Computed values

| compound | symmetry | theory | result |
|---|---|---|---|
| Hg2Zn3S5 | R3m | DFT-PBEsol | cell volume (hexagonal axes, 30 atoms) 645.6 Å³ |
| Ti7Sn4 | R-3m | DFT-r2SCAN | cell volume (hexagonal axes) 626.1 Å³; number of formula units Z 3 |
| InAlN2 | P3m1 | ωB97X | cell volume 51.35 Å³; number of formula units Z 1 |
| LuGa2AlO6 | Cm | SevenNet-l3i5 (machine-learned potential) | cell volume 235.7 Å³; number of formula units Z 2 |
| Li2In2GeS6 | Cc | optB88-vdW | cell volume (Z = 4) 1005 Å³ |
| Ag2CdGeSeS3 | Pc | DFT-r2SCAN | cell volume 381.0 Å³; number of formula units Z 2 |
| Hf2Fe7 | C2/m | DFT-r2SCAN | cell volume 246.8 Å³; number of atoms in the cell 18 |
| Ca2Ge2O6(O2) | P-1 | DFT-r2SCAN | cell volume 999.4 Å³; number of formula units Z 6 |
| MoNbN2 | R-3m | PW91 | cell volume (hexagonal axes, 12 atoms) 127.1 Å³ |
| Cd2AsI | I-42d | DFT (LDA) | cell volume (16 atoms) 508.1 Å³ |
| scandium oxyfluoride (ScOF) | Pca21 | r2SCAN+rVV10 | cell volume 133.2 Å³; number of formula units Z 4 |
| cobalt monoboride (CoB) | Pnma | DFT-PBE | cell volume (8 atoms) 61.87 Å³ |
| TiTaRuCu | P4mm | DFT (LDA) | cell volume 56.58 Å³; number of formula units Z 1; volume per atom 14.14 Å³ |
| CoPd2Fe | P2/m | PET-OMat-S (machine-learned potential) | cell volume (4 atoms) 54.47 Å³ |
| GaAl3As3P | Pmm2 | DFT-PBEsol | cell volume 177.4 Å³; number of atoms in the cell 8; volume per atom 22.17 Å³ |
| Cu2VO5 | C2/c | DFT-r2SCAN | cell volume 823.0 Å³; number of atoms in the cell 64 |